Simulation summary

AlZnAu2Sc4 (space group R-3m) / MACE-MPA-0 (machine-learned potential) / unit-cell volume (hexagonal axes, Z = 3): 468.5 Å³
SrCa2I6 (space group C2/m) / r2SCAN+rVV10 / cell volume: 777.6 Å³ / number of formula units Z: 2 / volume per atom: 43.20 Å³
CeI2F (space group P63/mmc) / r2SCAN+rVV10 / volume of the unit cell: 244.0 Å³ / number of formula units Z: 2
ZnTbNaSe3 (space group Cmcm) / r2SCAN+rVV10 / conventional cell volume: 589.4 Å³ / number of formula units Z: 4
Sn4Ca3 (space group Immm) / r2SCAN meta-GGA / cell volume V: 429.0 Å³ / number of formula units Z: 2 / volume per atom: 30.64 Å³
In2GeSTe2 (space group I4mm) / GGA-PBEsol / unit cell volume (12 atoms): 309.1 Å³
SiO2 (space group I41/amd) / PET-MAD-S 1.6 (machine-learned potential) / cell volume V: 102.1 Å³ / number of formula units Z: 4
TaNaCs2S4 (space group Fddd) / HSE06 hybrid DFT / cell volume V: 2364 Å³ / number of atoms in the cell: 64
VCo2Ni2 (space group C2/m) / r2SCAN meta-GGA / cell volume (Z = 2): 110.3 Å³
In2AuNiPd (space group P3m1) / MACE-MPA-0 (machine-learned potential) / volume of the conventional unit cell (Z = 1): 93.23 Å³
BaGe2 (barium digermanide) (space group P-3m1) / GGA-PBEsol / conventional cell volume: 80.81 Å³ / number of formula units Z: 1
V2ZrHfSi4 (space group Pm) / GGA-PBE / unit cell volume: 123.5 Å³ / number of atoms in the cell: 8 / volume per atom: 15.44 Å³
chalcopyrite GaInSb2 / r2SCAN+rVV10 / unit cell volume: 501.9 Å³ / number of atoms in the cell: 16 / volume per atom: 31.37 Å³
In2LaTlCl6 (space group R3) / r2SCAN meta-GGA (remark: doubtful: it relaxed to a cell whose proportions differ from the given one's by over 8%) / volume of the conventional unit cell (hexagonal axes): 1009 Å³ / number of formula units Z: 3
RhTi2S4 (space group C2/m) / r2SCAN meta-GGA / unit cell volume (Z = 2): 231.5 Å³
Pd2Mn12NiFe (space group Amm2) / GGA-PBEsol (remark: doubtful) / unit cell volume (Z = 2): 350.1 Å³